Calculated properties

r²SCAN+rVV10 predicts that monoclinic Mn2VTe5 (Cc, monoclinic) has a volume per atom of 26.0 Å³/atom. DFT (r2SCAN) gives Cd3S2Se (C2/c) a lowest zone-centre optic mode frequency (negative when imaginary) of -36.27 cm^-1. DFT (r2SCAN) predicts that Ca2Rh3Ir (P63/mmc) has an intraband plasma frequency of 4.43 eV, an rms Fermi velocity ⟨v_F²⟩^(1/2) of 4.65 ×10⁵ m/s, a resistivity–mean free path product (ρλ) of 12.2 ×10⁻¹⁶ Ω m², a lowest plasma frequency ωp of 3.86 eV, an ωp,max of 4.69 eV and a resistivity–mean free path product along the best axis of 11.3 ×10⁻¹⁶ Ω m². PBEsol with spin–orbit coupling gives tetragonal Ta4NbW (P4/mmm, tetragonal) a TCR at room temperature of 0.36 % per K, a 77 K resistivity of 2.5 μΩ·cm, a resistivity of a 8 nm nanowire along the most favorable of the three axes at room temperature of 19 μΩ·cm, a current-weighted electron mean free path at room temperature of 4.5 nm, a Drude relaxation time at room temperature of 6.6 fs and a carrier thermal conductivity at room temperature according to the Wiedemann–Franz law of 49 W/m·K. DFT (r2SCAN) gives orthorhombic Sr3InGa (Cmcm, orthorhombic) a C11 of 50.7 GPa, a C12 of 12.7 GPa, a C13 of 8.6 GPa, a C22 of 33.3 GPa, a C23 of 13.8 GPa and a C33 of 51.8 GPa. DFT (PBEsol) predicts that an antimony-for-chromium substitution (Sb_Cr) in tetragonal V2CrMn (P4/mmm, tetragonal) (1-in-8 replacement) has a DOS within ~0.4 eV of EF of 0.682 states/eV per atom. DFT (r2SCAN) predicts that rhombohedral La2Fe2Co15 (R-3m, rhombohedral) has a volume per atom of 13.3 Å³/atom. r²SCAN+rVV10 gives the monoclinic TiSn4S6(111) surface (Cc, monoclinic) a surface energy γ of 0.27 J m⁻².